DFT results

Within full matrix elements in PBEsol, on HSE06's bands, Cd3BeS4 in I-42m is found to have an electron mobility calculated with full electron–phonon matrix elements of 320 cm² V⁻¹ s⁻¹ and a full-matrix-element hole mobility of 36 cm² V⁻¹ s⁻¹.
Within full matrix elements in PBEsol, on HSE06's bands, ordered Mg0.5Zn0.5S in Pna21 (carriers: electrons) is found to have an electron mobility calculated with full electron–phonon matrix elements of 270 cm² V⁻¹ s⁻¹.